First-principles data

At the DFT-PBEsol level, Pt8CuAg3 in P-4m2 shows a unit cell volume (12 atoms) of 197.9 Å³.

At the SevenNet-l3i5 (machine-learned potential) level, In in Cmcm (remark: doubtful: it relaxed to a cell whose proportions differ from the given one's by over 8%) shows a unit cell volume of 111.0 Å³ and a number of atoms in the cell of 4.

At the r2SCAN+D4 level, Lu2Se2ClF in Cmcm shows a unit cell volume (24 atoms) of 576.2 Å³ and a volume per atom of 24.01 Å³.

According to DFT-HSE06, Pt3S in Cmcm has a unit cell volume of 257.3 Å³ and a number of formula units Z of 4.

At the DFT-r2SCAN level, YPdZn in Pnma shows a unit cell volume of 232.8 Å³ and a number of formula units Z of 4.

At the DFT (LDA) level, OsHCl6 in C2/m (remark: doubtful) shows a unit cell volume of 294.7 Å³, a number of atoms in the cell of 16 and a volume per atom of 18.42 Å³.

According to MACE-MPA-0 (machine-learned potential), BaBe2Sb2 in I4/mmm has a unit cell volume (10 atoms) of 244.7 Å³ and a volume per atom of 24.47 Å³.

At the DFT-HSE06 level, MnGa in P2_13 (remark: doubtful) shows a unit cell volume (Z = 4) of 134.3 Å³.

According to DFT-HSE06, Mg3MoN4 in Pmn2_1 has a unit cell volume (16 atoms) of 203.5 Å³.

At the rev-vdW-DF2 level, MoVP2F2 in P-6m2 shows a unit cell volume of 84.55 Å³, a number of formula units Z of 1 and a volume per atom of 14.09 Å³.

At the DFT-HSE06 level, AuCu in Pm-3m shows a unit cell volume (2 atoms) of 29.53 Å³.

According to PET-OMat-S (machine-learned potential), Na2K2SSe in P4mm has a unit cell volume of 183.0 Å³, a number of formula units Z of 1 and a volume per atom of 30.50 Å³.